Computed values

[DFT-r2SCAN] orthorhombic Pb3HfTi2S9 in Cmmm: cell volume V (30 atoms) = 692.7 Å³, volume per atom = 23.09 Å³
[PET-OMat-S+D3(BJ) (machine-learned potential)] wurtzite InSb in P6_3mc: cell volume V = 140.5 Å³, number of formula units Z = 2, volume per atom = 35.14 Å³
[DFT-r2SCAN] rhombohedral Hf3Ni4 in R-3: cell volume V (hexagonal axes) = 628.0 Å³, number of atoms in the cell = 42
[DFT-r2SCAN] hexagonal W7Os3B2C6 in P-6m2: cell volume V = 196.9 Å³, number of formula units Z = 1